DFT results

At the r2SCAN level, tetragonal Mn-Zn-Ga compound Mn5ZnGa2 (I4/mmm) shows a crystal density of 7.18 g/cm3.